DFT-PBEsol run on Cr2TiTe2Se2 (space group Cm) (remark: another spin order may be lower) finished: net moment per formula unit = 6.50 μB
DFT (r2SCAN) run on PaNiGa (space group F-43m) finished: magnetic moment per formula unit = 0.00 μB
PBEsol+SOC run on Mn2CoSn (space group F-43m) (remark: doubtful: the run may have ended in a false, metastable or unconverged electronic or spin state; other calculations of this phase find no net moment) finished: magnetic moment = 7.73 μB per formula unit
hybrid DFT (HSE06) run on BiTaO4 (space group P-1) finished: magnetic moment = 0.00 μB/formula unit